Computed values

D019 YMg3 in P6_3/mmc, #194
functional: rVV10
unit-cell volume (8 atoms): 197.9 Å³

Cr5Ir6Ga in Immm, #71
functional: DFT (r2SCAN)
unit-cell volume: 328.3 Å³
number of formula units Z: 2
volume per atom: 13.68 Å³